Calculated properties

With MACE-MPA-0 (machine-learned potential), we obtain for MgScZr (I4mm, tetragonal) a unit-cell volume of 138.6 Å³, a number of atoms in the cell of 6 and a volume per atom of 23.10 Å³.
With PBE, we obtain for LaAgSb2 (P4/nmm, tetragonal) a unit cell volume of 215.3 Å³, a number of atoms in the cell of 8 and a volume per atom of 26.91 Å³.
Calculations on BSiSbN4 (R3, rhombohedral) with HSE06 yield a volume of the conventional unit cell (hexagonal axes) of 304.4 Å³ and a number of atoms in the cell of 21.
Calculations on GaAl4As5 (Cc, monoclinic) with r2SCAN+rVV10 yield a cell volume V (40 atoms) of 907.2 Å³.
With PBEsol, we obtain for B1 lithium hydride a unit cell volume (Z = 4) of 62.74 Å³ and a volume per atom of 7.843 Å³.
Calculations on Mg3Mn2HgS6 (P3m1, trigonal) with B3PW91 (remark: not the ground state) yield a cell volume (12 atoms) of 279.9 Å³.
Calculations on YCuAlP (Pmmn) with r2SCAN+rVV10 yield a unit cell volume (80 atoms) of 1490 Å³.
With PBEsol, we obtain for neptunium(IV) chloride (I4_1/amd, tetragonal) a unit-cell volume (Z = 4) of 503.0 Å³.